- CaNi$_3$(CO$_3$)$_4$ in No. 155: r²SCAN+U elastic constant C$_{11}$ 250 GPa, elastic constant C$_{12}$ 123 GPa, elastic constant C$_{13}$ 80.0 GPa, elastic constant C$_{33}$ 150 GPa, elastic constant C$_{44}$ 40.0 GPa, elastic constant C$_{14}$ 24.5 GPa
- ZnIn$_2$Te$_2$Se$_2$ in No. 5: r²SCAN+rVV10 elastic constant C$_{44}$ 25.0 GPa, elastic constant C$_{55}$ 10.3 GPa, elastic constant C$_{66}$ 23.5 GPa, elastic constant C$_{15}$ 0.0 GPa, elastic constant C$_{25}$ -0.1 GPa, elastic constant C$_{35}$ 0.9 GPa
- PtZnSb in No. 216: r2SCAN elastic constant C$_{11}$ 149 GPa, elastic constant C$_{12}$ 109 GPa, elastic constant C$_{44}$ 28.5 GPa
- AuInSi$_2$Te$_6$ in No. 15: r²SCAN+rVV10 elastic constant C$_{44}$ 15.0 GPa, elastic constant C$_{55}$ 14.2 GPa, elastic constant C$_{66}$ 18.3 GPa, elastic constant C$_{15}$ 7.4 GPa, elastic constant C$_{25}$ 1.1 GPa, elastic constant C$_{35}$ 0.6 GPa
- NaP in No. 19: r2SCAN elastic constant C$_{11}$ 59.5 GPa, elastic constant C$_{12}$ 20.6 GPa, elastic constant C$_{13}$ 19.9 GPa, elastic constant C$_{22}$ 49.0 GPa, elastic constant C$_{23}$ 15.7 GPa, elastic constant C$_{33}$ 51.0 GPa
- TiV$_5$C$_4$ in No. 12: r2SCAN elastic constant C$_{44}$ 150 GPa, elastic constant C$_{55}$ 59.7 GPa, elastic constant C$_{66}$ 126 GPa, elastic constant C$_{15}$ -35.4 GPa, elastic constant C$_{35}$ 6.9 GPa
- Sr$_2$CuZrS$_5$ in No. 36: r2SCAN elastic constant C$_{44}$ 18.6 GPa, elastic constant C$_{55}$ 37.2 GPa, elastic constant C$_{66}$ 30.7 GPa
- Rh$_5$Sb in No. 65: r2SCAN elastic constant C$_{44}$ 135 GPa, elastic constant C$_{55}$ 127 GPa, elastic constant C$_{66}$ 114 GPa
- AgPd$_3$O$_6$ in No. 65: r2SCAN elastic constant C$_{44}$ 14.6 GPa, elastic constant C$_{55}$ 50.1 GPa, elastic constant C$_{66}$ 109 GPa
- LaY$_3$Mg in No. 12: r2SCAN elastic constant C$_{46}$ -2.5 GPa
- Rh6PtGa in C2/m: r2SCAN elastic constant C$_{11}$ 409 GPa, elastic constant C$_{12}$ 208 GPa, elastic constant C$_{13}$ 164 GPa, elastic constant C$_{22}$ 374 GPa, elastic constant C$_{23}$ 199 GPa, elastic constant C$_{33}$ 422 GPa
- BOS in No. 1: r²SCAN+rVV10 elastic constant C$_{44}$ 16.0 GPa, elastic constant C$_{55}$ 12.1 GPa, elastic constant C$_{66}$ 10.2 GPa, elastic constant C$_{14}$ -5.2 GPa, elastic constant C$_{15}$ -3.1 GPa, elastic constant C$_{16}$ 4.4 GPa
- SrSnF$_6$ in No. 149: r2SCAN elastic constant C$_{11}$ 28.7 GPa, elastic constant C$_{12}$ 17.3 GPa, elastic constant C$_{13}$ 27.3 GPa, elastic constant C$_{33}$ 64.0 GPa, elastic constant C$_{44}$ 33.7 GPa, elastic constant C$_{15}$ 10.3 GPa
- SrAgSi2 in Cmcm: r2SCAN elastic constant C$_{44}$ 58.4 GPa, elastic constant C$_{55}$ 39.3 GPa, elastic constant C$_{66}$ 55.5 GPa
- CaLaAsTe in No. 160: r²SCAN+rVV10 elastic constant C$_{11}$ 97.8 GPa, elastic constant C$_{12}$ 28.4 GPa, elastic constant C$_{13}$ 35.0 GPa, elastic constant C$_{33}$ 82.4 GPa, elastic constant C$_{44}$ 39.5 GPa, elastic constant C$_{14}$ 11.4 GPa
- C$_{13}$H$_{11}$BrN$_2$O in No. 2: r²SCAN+rVV10 elastic constant C$_{24}$ 0.4 GPa, elastic constant C$_{25}$ 0.2 GPa, elastic constant C$_{26}$ -0.1 GPa, elastic constant C$_{34}$ -0.4 GPa, elastic constant C$_{35}$ -5.5 GPa, elastic constant C$_{36}$ 0.5 GPa
- AgGaP$_2$S$_6$ in No. 5: r²SCAN+rVV10 and r²SCAN elastic constant C$_{11}$ 115 GPa, elastic constant C$_{12}$ 43.8 GPa, elastic constant C$_{13}$ 5.8 GPa, elastic constant C$_{22}$ 117 GPa, elastic constant C$_{23}$ 6.5 GPa, elastic constant C$_{33}$ 35.7 GPa
- Ti2Pd4Zn3 in C2/m: r2SCAN elastic constant C$_{46}$ 17.3 GPa
- TiTa4B6 in Cmmm: r2SCAN elastic constant C$_{44}$ 254 GPa, elastic constant C$_{55}$ 273 GPa, elastic constant C$_{66}$ 230 GPa
- YNi2Al2 in P4/nmm: r2SCAN elastic constant C$_{11}$ 153 GPa, elastic constant C$_{12}$ 83.5 GPa, elastic constant C$_{13}$ 106 GPa, elastic constant C$_{33}$ 137 GPa, elastic constant C$_{44}$ 34.5 GPa, elastic constant C$_{66}$ 29.2 GPa
- YBi(AsO$_4$)$_2$ in No. 119: r2SCAN elastic constant C$_{11}$ 227 GPa, elastic constant C$_{12}$ 41.4 GPa, elastic constant C$_{13}$ 91.7 GPa, elastic constant C$_{33}$ 309 GPa, elastic constant C$_{44}$ 50.6 GPa, elastic constant C$_{66}$ 13.5 GPa
- SrAg$_2$ in No. 191: r2SCAN elastic constant C$_{11}$ 81.4 GPa, elastic constant C$_{12}$ 51.4 GPa, elastic constant C$_{13}$ 26.8 GPa, elastic constant C$_{33}$ 42.6 GPa, elastic constant C$_{44}$ 19.3 GPa
- Sc$_2$Ni$_2$BiSb in No. 6: r2SCAN elastic constant C$_{44}$ 64.2 GPa, elastic constant C$_{55}$ 63.9 GPa, elastic constant C$_{66}$ 72.4 GPa, elastic constant C$_{15}$ -0.2 GPa, elastic constant C$_{25}$ 0.0 GPa, elastic constant C$_{35}$ 0.0 GPa
- YAu$_6$Si$_2$ in No. 123: r2SCAN elastic constant C$_{11}$ 168 GPa, elastic constant C$_{12}$ 88.6 GPa, elastic constant C$_{13}$ 132 GPa, elastic constant C$_{33}$ 172 GPa, elastic constant C$_{44}$ 37.1 GPa, elastic constant C$_{66}$ 13.7 GPa
- Bi$_4$V$_2$O$_{11}$ in No. 1: r²SCAN+rVV10 elastic constant C$_{45}$ -2.0 GPa, elastic constant C$_{46}$ -6.9 GPa, elastic constant C$_{56}$ 2.0 GPa
- FeV$_2$Se$_4$ in No. 8: r2SCAN elastic constant C$_{44}$ 42.9 GPa, elastic constant C$_{55}$ 41.0 GPa, elastic constant C$_{66}$ 46.7 GPa, elastic constant C$_{15}$ 5.4 GPa, elastic constant C$_{25}$ 7.5 GPa, elastic constant C$_{35}$ 12.3 GPa
- WCr2Si6 in C222: r2SCAN elastic constant C$_{11}$ 439 GPa, elastic constant C$_{12}$ 78.1 GPa, elastic constant C$_{13}$ 120 GPa, elastic constant C$_{22}$ 453 GPa, elastic constant C$_{23}$ 122 GPa, elastic constant C$_{33}$ 453 GPa
- MgFe$_2$Cr$_3$O$_8$ in No. 8: r²SCAN+U elastic constant C$_{11}$ 284 GPa, elastic constant C$_{12}$ 134 GPa, elastic constant C$_{13}$ 129 GPa, elastic constant C$_{22}$ 307 GPa, elastic constant C$_{23}$ 123 GPa, elastic constant C$_{33}$ 312 GPa
- Pd$_{13}$B$_2$ in No. 2: r2SCAN elastic constant C$_{44}$ 44.0 GPa, elastic constant C$_{55}$ 43.3 GPa, elastic constant C$_{66}$ 43.0 GPa, elastic constant C$_{14}$ -10.3 GPa, elastic constant C$_{15}$ 3.5 GPa, elastic constant C$_{16}$ 16.1 GPa
- La$_2$PdAl$_3$ in No. 166: r2SCAN elastic constant C$_{11}$ 135 GPa, elastic constant C$_{12}$ 45.3 GPa, elastic constant C$_{13}$ 54.8 GPa, elastic constant C$_{33}$ 136 GPa, elastic constant C$_{44}$ 41.6 GPa, elastic constant C$_{14}$ -6.9 GPa
- CrPt$_2$ in No. 139: r2SCAN elastic constant C$_{11}$ 408 GPa, elastic constant C$_{12}$ 102 GPa, elastic constant C$_{13}$ 160 GPa, elastic constant C$_{33}$ 340 GPa, elastic constant C$_{44}$ 118 GPa, elastic constant C$_{66}$ 78.0 GPa
- Sc$_3$RuAl$_3$Sn$_2$ in No. 189: r2SCAN elastic constant C$_{11}$ 147 GPa, elastic constant C$_{12}$ 49.5 GPa, elastic constant C$_{13}$ 61.1 GPa, elastic constant C$_{33}$ 174 GPa, elastic constant C$_{44}$ 75.8 GPa